First-principles data

CuMg3O4 (#65)
functional: DFT-r2SCAN
hole mass along the a-axis: 0.82 m₀
c-axis hole effective mass: 2.5 m₀